DFT (r2SCAN) run on AgNiCo₄S₈ in F4̄3m finished: electrons per atom (filled shells, S 3p) = 4.5, band centre from the Fermi level (filled shells, S 3p) = -4.08 eV
DFT (r2SCAN) run on Eu₄AmO(BO₃)₃ in Cm finished: magnetisation = 1.55 T, spin polarisation at Fermi level = 100 %
DFT (r2SCAN) run on Ca3MoO6 in R-3 (remark: with a line 79% as strong at 266 cm⁻¹) finished: strongest Raman line between 120 and 400 cm⁻¹ = 227 cm⁻¹
r²SCAN+rVV10 with HSE06 band edges run on I4̄2d AgInSe₂ (110)/F4̄3m CdS (110) heterointerface (remark: not checked against measurements) finished: valence offset (film less substrate) = 0.96 eV, conduction offset (film less substrate) = -0.27 eV
DFT (r2SCAN) run on SrO2 in C2/c, (110) surface, ending in O over Sr finished: tensile surface stress averaged over directions = 0.0 N/m
r²SCAN+rVV10 run on U2H2BrCl3 in P3m1 finished: mean Bader charge (U) = 1.97 e, mean Bader charge (H) = -0.59 e, mean Bader charge (Br) = -0.64 e, mean Bader charge (Cl) = -0.71 e
PET-OMAD-S (machine-learned potential) run on MgScNO in P4/mmm finished: volume = 10 Å³ per atom
rev-vdW-DF2 run on GeBiSbSe₄ in Pm, Pm ordering, 67% unlike pairs finished: volume = 27 Å³ per atom
r²SCAN+rVV10 with HSE06 band edges run on CdS in P63mc, Cl on S's site, site 2a at 0 0 0.13, in the growth that favours it most finished: formation energy with Fermi level at valence band top (charge +1) = -1.26 eV, formation energy with Fermi level at valence band top (charge 0) = 0.88 eV
r²SCAN+rVV10 with HSE06 band edges run on CdPSe₃/In2Se3-oct van der Waals heterostructure finished: electron barrier from the lower sheet into the upper = 1.492 eV
DFT (r2SCAN) run on Sc₆Os₇Al₁₆ in Fm3̄m finished: states at the Fermi level = 0.44 per eV per atom
DFT (r2SCAN) run on titanium diphosphate in P2₁/c finished: mean Bader charge (Ti) = 2.49 e, mean Bader charge (P) = 3.91 e, mean Bader charge (O) = -1.47 e
DFT (r2SCAN) run on Ca₂Cu₂Ga in Immm finished: plasma energy = 4.5 eV, root mean square Fermi speed = 0.62 ×10⁶ m/s, coupling weighted logarithmic mean phonon energy = 13 meV, coupling weighted root mean square phonon energy = 15 meV, lambda times mean square phonon energy = 76 meV², phonon energy below which half of lambda lies = 14 meV
r²SCAN+rVV10 run on CrP₂Se₆ in R3, calculated at 300 K (remark: metallic, and in good metals electrons carry most of the heat; the lattice part leaves out scattering by electrons, so may be too high) finished: lattice thermal conductivity = 3.3 W/(m K), isotopically pure lattice thermal conductivity = 3.3 W/(m K), lattice thermal conductivity in 100 nm grains = 2.1 W/(m K), lattice thermal diffusivity = 2.1 mm²/s, isochoric heat capacity = 1.56 MJ/(m³ K), heat capacity weighted anharmonic linewidth percent of frequency = 1.3
DFT (r2SCAN) run on AgV2O6 in P-1, (01-1) surface finished: surface energy = 0.5 J/m²
DFT (r2SCAN) run on Hf₃Si in Pm3̄n (remark: metallic, and in good metals electrons carry most of the heat) finished: bulk over shear modulus = 2.10, longitudinal sound speed = 4.08 km/s, transverse sound speed = 2.20 km/s, mean sound speed = 2.46 km/s, Debye temperature = 272 K, minimum lattice thermal conductivity = 0.65 W/(m K)
r²SCAN+rVV10 run on Ni₂PdSe₆ in C2/m finished: mean Bader basin volume (Ni) = 10.6 Å³, mean Bader basin volume (Pd) = 15.6 Å³, mean Bader basin volume (Se) = 21.9 Å³
DFT (r2SCAN) run on Ca₂LaAu₂ in Pmmn finished: mean Bader charge (Ca) = 1.31 e, mean Bader charge (La) = 1.37 e, mean Bader charge (Au) = -1.99 e
hybrid DFT (HSE06) run on Na₄NiIn₃O₈ in R3̄m finished: calculated gap of one spin = 4.05 eV
DFT (r2SCAN) run on BiAlO₃ in I4/mcm finished: electrons per atom (filled shells, Bi 6s) = 1.8, band centre from the valence band top (filled shells, Bi 6s) = -8.46 eV, electrons per atom (filled shells, Bi 6p) = 1.2, band centre from the valence band top (filled shells, Bi 6p) = -3.90 eV, electrons per atom (filled shells, Al 3p) = 0.7, band centre from the valence band top (filled shells, Al 3p) = -4.76 eV
DFT (r2SCAN) run on K₂Cd₂O₃ in P2₁/c finished: mean electron effective mass = 0.26 electron masses
GLLB-SC run on tetragonal perovskite strontium hafnium oxide, +1% isotropic strain within the (001) plane finished: calculated band gap = 7.1 eV [measured: unstrained SrHfO3 (cubic perovskite, Pm-3m): band gap 6.1 eV]
DFT (r2SCAN) run on Ca₄InGe in C2/c finished: states at the Fermi level per eV per atom of its element (Ca 3d) = 0.14, states at the Fermi level per eV per atom of its element (In 5s) = 0.007, states at the Fermi level per eV per atom of its element (In 5p) = 0.35, states at the Fermi level per eV per atom of its element (Ge 4s) = 0.023, states at the Fermi level per eV per atom of its element (Ge 4p) = 0.29
r²SCAN+U run on Mn₂P₄O₁₃ in P2₁/c finished: elastic constant (C11) = 102 GPa, elastic constant (C12) = 36.3 GPa, elastic constant (C13) = 33.1 GPa, elastic constant (C22) = 94.4 GPa, elastic constant (C23) = 7.7 GPa, elastic constant (C33) = 139 GPa